## Cd2AlBiO6 (space group R3)
DFT-LDA results
remark: doubtful: it includes the strain energy of another functional's geometry
enthalpy of formation: -1.74 eV atom⁻¹